Computed values

DFT-HSE06 predicts that SrCaZnAs₂ (space group Cmc2₁) has a softest optical mode frequency at q = 0 (negative if unstable) of 78.09 1/cm.
DFT-PBEsol gives CsCa₂InCl₆ (space group R3) a softest optical mode frequency at q = 0 (negative if unstable) of 31.36 1/cm, a relative permittivity εr (electronic contribution, averaged over directions) of 3.175, a mean long-wavelength refractive index of 1.782 and an extraordinary minus ordinary refractive index of -0.022.